1. AgAuN₄Te₂ (P1̄, #2): r²SCAN+D3(BJ) volume of the unit cell (8 atoms) 209.6 Å³
2. MnBr2 (C2/m): r²SCAN+U volume of the unit cell (Z = 10) 831.9 Å³, volume per atom 27.73 Å³
3. HfTiGeSi₃ (C2, #5): HISS volume of the unit cell 182.5 Å³, number of atoms in the cell 12, volume per atom 15.21 Å³
4. Cs2RbKCl4 (P2/m): PET-MAD-S 1.6+D3(BJ) (machine-learned potential) volume of the unit cell 296.3 Å³, number of atoms in the cell 8